{"formula": "NbW₃S₃Se₅", "sg": "P3m1", "xc": "PBEsol+DMFT", "Sommerfeld parameter γ [mJ/(mol K²)]": 7.84}
{"formula": "Co₂NiCu", "sg": "P3m1", "xc": "PBEsol+DMFT", "Sommerfeld parameter γ [mJ/(mol K²)]": 44.64}
{"formula": "EuFe₄Sb₁₂", "sg": "Im3̄", "xc": "r2SCAN", "heat capacity at 50 K and constant volume [J/(mol K)]": 153, "heat capacity at 100 K and constant volume [J/(mol K)]": 298, "heat capacity at 200 K and constant volume [J/(mol K)]": 382, "heat capacity at 298 K and constant volume [J/(mol K)]": 405, "heat capacity at 600 K and constant volume [J/(mol K)]": 418, "heat capacity at 1000 K and constant volume [J/(mol K)]": 422}
{"formula": "Ca₂IrGa₁₂", "sg": "P4/mmm", "xc": "r2SCAN", "energy above the ground-state hull [meV/atom]": 17, "atomization energy per atom [eV per atom]": 3.40, "electronic DOS g(EF) [per eV per atom]": 0.29, "γ_bare [mJ/(mol K²)]": 10.1, "mass density [g/cm^3]": 6.39, "heat of formation with spin-orbit effects included [eV per atom]": -0.375}